DFT results

Ba2Bi2O2S3 [C2/m, monoclinic] was studied in HSE06 with spin–orbit coupling, where its undoped electrical conductivity over relaxation time along the best-conducting direction at 900 K equals 0.00030 ×10¹⁸ per Ω m s, its undoped electrical conductivity over relaxation time along the second principal axis at 900 K equals 0.00011 ×10¹⁸ per Ω m s and its smallest principal value of intrinsic σ/τ at 900 K equals 3e-05 ×10¹⁸ per Ω m s.
Within HSE06 with spin–orbit coupling, Ba3ZnON2 [P4/mmm, tetragonal] is found to have an intrinsic σ/τ at 600 K of 6e-05 ×10¹⁸ per Ω m s and an intrinsic σ/τ at 900 K of 0.0065 ×10¹⁸ per Ω m s.
Within r²SCAN with spin–orbit coupling, MgSc2HfN4 [P2/m, monoclinic] (remark: The undoped crystal's own electrons and holes change the coefficient by 10 μV/K or more up to 10¹⁸ per cm³ at 300 K, up to 10²⁰ at 600 K and up to 10²⁰ at 900 K, and the second set's often at heavier doping and lower temperature too. Those values, of which some even have their sign reversed, hang on the gap, and on giving electrons and holes the same relaxation time. r2SCAN usually makes a gap too narrow. HSE06 gives these bands a gap of 0.72 eV) is found to have an intrinsic σ/τ at room temperature of 0.092 ×10¹⁸ per Ω m s, an intrinsic σ/τ at 600 K of 1.2 ×10¹⁸ per Ω m s and an intrinsic σ/τ at 900 K of 3.6 ×10¹⁸ per Ω m s.
LuCuSn [P63mc, hexagonal] was studied in r²SCAN with spin–orbit coupling (remark: The undoped crystal's own electrons and holes change the coefficient by 10 μV/K or more up to 10²¹ per cm³ at 300 K, up to 10²¹ at 600 K and up to 10²¹ at 900 K, and the second set's often at heavier doping and lower temperature too. Those values, of which some even have their sign reversed, hang on the overlap, and on giving electrons and holes the same relaxation time. r2SCAN can close a real gap. HSE06 gives these bands no gap), where its intrinsic σ/τ at room temperature equals 110 ×10¹⁸ per Ω m s, its intrinsic σ/τ at 600 K equals 110 ×10¹⁸ per Ω m s and its intrinsic σ/τ at 900 K equals 110 ×10¹⁸ per Ω m s.
YSbS3 [P21/m] was studied in r²SCAN with spin–orbit coupling (remark: The undoped crystal's own electrons and holes change the coefficient by 10 μV/K or more up to 10¹⁸ per cm³ at 900 K, and the second set's often at heavier doping and lower temperature too. Those values hang on the gap, and on giving electrons and holes the same relaxation time. r2SCAN usually makes a gap too narrow. HSE06 gives these bands a gap of 1.36 eV), where its undoped electrical conductivity over relaxation time along the best-conducting direction at 600 K equals 0.00097 ×10¹⁸ per Ω m s, its undoped electrical conductivity over relaxation time along the best-conducting direction at 900 K equals 0.047 ×10¹⁸ per Ω m s, its undoped electrical conductivity over relaxation time along the second principal axis at 600 K equals 0.00036 ×10¹⁸ per Ω m s, its undoped electrical conductivity over relaxation time along the second principal axis at 900 K equals 0.012 ×10¹⁸ per Ω m s, its smallest principal value of intrinsic σ/τ at 600 K equals 0.00021 ×10¹⁸ per Ω m s and its smallest principal value of intrinsic σ/τ at 900 K equals 0.0079 ×10¹⁸ per Ω m s.
Within r²SCAN with spin–orbit coupling, Ga2SiTe [I-42d] (remark: The undoped crystal's own electrons and holes change the coefficient by 10 μV/K or more up to 10¹⁸ per cm³ at 900 K, and the second set's often at heavier doping and lower temperature too. Those values hang on the gap, and on giving electrons and holes the same relaxation time. r2SCAN usually makes a gap too narrow. HSE06 gives these bands a gap of 1.28 eV) is found to have an intrinsic σ/τ at 600 K of 0.00071 ×10¹⁸ per Ω m s and an intrinsic σ/τ at 900 K of 0.033 ×10¹⁸ per Ω m s.
Within r²SCAN with spin–orbit coupling, Ag2ZnSnTe2S2 [Fmm2] (remark: The undoped crystal's own electrons and holes change the coefficient by 10 μV/K or more up to 10²⁰ per cm³ at 300 K, up to 10²⁰ at 600 K and up to 10²⁰ at 900 K, and the second set's often at heavier doping and lower temperature too. Those values hang on the overlap, and on giving electrons and holes the same relaxation time. r2SCAN can close a real gap. HSE06 gives these bands a gap of 0.24 eV) is found to have an undoped electrical conductivity over relaxation time along the a axis at room temperature of 3.6 ×10¹⁸ per Ω m s, an undoped electrical conductivity over relaxation time along the a axis at 600 K of 8.8 ×10¹⁸ per Ω m s, an undoped electrical conductivity over relaxation time along the a axis at 900 K of 17 ×10¹⁸ per Ω m s, an undoped conductivity σ along lattice vector b divided by scattering time τ at room temperature of 2.4 ×10¹⁸ per Ω m s, an undoped conductivity σ along lattice vector b divided by scattering time τ at 600 K of 5.2 ×10¹⁸ per Ω m s and an undoped conductivity σ along lattice vector b divided by scattering time τ at 900 K of 9.4 ×10¹⁸ per Ω m s.
Within r²SCAN with spin–orbit coupling, Sr2Sb2O2Te3 [C2/m, monoclinic] (remark: The undoped crystal's own electrons and holes change the coefficient by 10 μV/K or more up to 10¹⁹ per cm³ at 600 K and up to 10¹⁹ at 900 K, and the second set's often at heavier doping and lower temperature too. Those values hang on the gap, and on giving electrons and holes the same relaxation time. r2SCAN usually makes a gap too narrow. HSE06 gives these bands a gap of 0.53 eV) is found to have an intrinsic σ/τ at room temperature of 0.0046 ×10¹⁸ per Ω m s, an intrinsic σ/τ at 600 K of 0.31 ×10¹⁸ per Ω m s and an intrinsic σ/τ at 900 K of 1.7 ×10¹⁸ per Ω m s.
CuZnGaSe3 [Cm, monoclinic] was studied in r²SCAN with spin–orbit coupling (remark: The undoped crystal's own electrons and holes change the coefficient by 10 μV/K or more up to 10¹⁸ per cm³ at 600 K and up to 10¹⁹ at 900 K, and the second set's often at heavier doping and lower temperature too. Those values, of which some even have their sign reversed, hang on the gap, and on giving electrons and holes the same relaxation time. r2SCAN usually makes a gap too narrow. HSE06 gives these bands a gap of 1.17 eV), where its undoped electrical conductivity over relaxation time along the best-conducting direction at room temperature equals 0.00076 ×10¹⁸ per Ω m s, its undoped electrical conductivity over relaxation time along the best-conducting direction at 600 K equals 0.12 ×10¹⁸ per Ω m s, its undoped electrical conductivity over relaxation time along the best-conducting direction at 900 K equals 0.72 ×10¹⁸ per Ω m s, its undoped electrical conductivity over relaxation time along the second principal axis at room temperature equals 0.00050 ×10¹⁸ per Ω m s, its undoped electrical conductivity over relaxation time along the second principal axis at 600 K equals 0.078 ×10¹⁸ per Ω m s and its undoped electrical conductivity over relaxation time along the second principal axis at 900 K equals 0.48 ×10¹⁸ per Ω m s.
Within r²SCAN with spin–orbit coupling, Cu3PSe4 [Pmn21, orthorhombic] (remark: The undoped crystal's own electrons and holes change the coefficient by 10 μV/K or more up to 10¹⁹ per cm³ at 600 K and up to 10²⁰ at 900 K, and the second set's often at heavier doping and lower temperature too. Those values, of which some even have their sign reversed, hang on the gap, and on giving electrons and holes the same relaxation time. r2SCAN usually makes a gap too narrow. HSE06 gives these bands a gap of 1.02 eV) is found to have an undoped electrical conductivity over relaxation time along the c axis at room temperature of 0.0017 ×10¹⁸ per Ω m s, an undoped electrical conductivity over relaxation time along the c axis at 600 K of 0.099 ×10¹⁸ per Ω m s and an undoped electrical conductivity over relaxation time along the c axis at 900 K of 0.61 ×10¹⁸ per Ω m s.
Within HSE06 with spin–orbit coupling, Ba2ZrTaS6 [P21/c, monoclinic] is found to have an intrinsic σ/τ at room temperature of 220 ×10¹⁸ per Ω m s, an intrinsic σ/τ at 600 K of 210 ×10¹⁸ per Ω m s and an intrinsic σ/τ at 900 K of 210 ×10¹⁸ per Ω m s.
Ag3Rh(PO4)2 [C2/m, monoclinic] was studied in r²SCAN with spin–orbit coupling, where its undoped electrical conductivity over relaxation time along the best-conducting direction at 900 K equals 0.00089 ×10¹⁸ per Ω m s, its undoped electrical conductivity over relaxation time along the second principal axis at 900 K equals 0.00044 ×10¹⁸ per Ω m s and its smallest principal value of intrinsic σ/τ at 900 K equals 0.00026 ×10¹⁸ per Ω m s.
Within r²SCAN with spin–orbit coupling, Cs2U2O7 [C2/m, monoclinic] (remark: The undoped crystal's own electrons and holes change the coefficient by 10 μV/K or more up to 10¹⁸ per cm³ at 900 K, and the second set's often at heavier doping and lower temperature too. Those values hang on the gap, and on giving electrons and holes the same relaxation time. r2SCAN usually makes a gap too narrow. HSE06 gives these bands a gap of 2.96 eV) is found to have an undoped electrical conductivity over relaxation time along the best-conducting direction at 900 K of 0.0023 ×10¹⁸ per Ω m s, an undoped electrical conductivity over relaxation time along the second principal axis at 900 K of 0.0020 ×10¹⁸ per Ω m s and a smallest principal value of intrinsic σ/τ at 900 K of 0.00017 ×10¹⁸ per Ω m s.
HfS3 [P21/m, monoclinic] was studied in r²SCAN with spin–orbit coupling, where its undoped electrical conductivity over relaxation time along the best-conducting direction at 900 K equals 0.0042 ×10¹⁸ per Ω m s, its undoped electrical conductivity over relaxation time along the second principal axis at 900 K equals 0.0014 ×10¹⁸ per Ω m s and its smallest principal value of intrinsic σ/τ at 900 K equals 0.00016 ×10¹⁸ per Ω m s.
Ba2LaSnS5 [Cmc21, orthorhombic] was studied in r²SCAN with spin–orbit coupling (remark: The undoped crystal's own electrons and holes change the coefficient by 10 μV/K or more up to 10²¹ per cm³ at 300 K, up to 10²¹ at 600 K and up to 10²¹ at 900 K, and the second set's often at heavier doping and lower temperature too. Those values, of which some even have their sign reversed, hang on the overlap, and on giving electrons and holes the same relaxation time. r2SCAN can close a real gap. HSE06 gives these bands no gap), where its undoped electrical conductivity over relaxation time along the a axis at room temperature equals 250 ×10¹⁸ per Ω m s, its undoped electrical conductivity over relaxation time along the a axis at 600 K equals 250 ×10¹⁸ per Ω m s, its undoped electrical conductivity over relaxation time along the a axis at 900 K equals 250 ×10¹⁸ per Ω m s, its undoped conductivity σ along lattice vector b divided by scattering time τ at room temperature equals 0.019 ×10¹⁸ per Ω m s, its undoped conductivity σ along lattice vector b divided by scattering time τ at 600 K equals 0.021 ×10¹⁸ per Ω m s and its undoped conductivity σ along lattice vector b divided by scattering time τ at 900 K equals 0.026 ×10¹⁸ per Ω m s.
Sr3Co(CN)3 [P63/m, hexagonal] was studied in r²SCAN with spin–orbit coupling (remark: The undoped crystal's own electrons and holes change the coefficient by 10 μV/K or more up to 10¹⁸ per cm³ at 900 K, and the second set's often at heavier doping and lower temperature too. Those values hang on the gap, and on giving electrons and holes the same relaxation time. r2SCAN usually makes a gap too narrow. HSE06 gives these bands a gap of 1.68 eV), where its undoped electrical conductivity over relaxation time along the a axis at 900 K equals 0.0071 ×10¹⁸ per Ω m s and its undoped electrical conductivity over relaxation time along the c axis at 900 K equals 0.0054 ×10¹⁸ per Ω m s.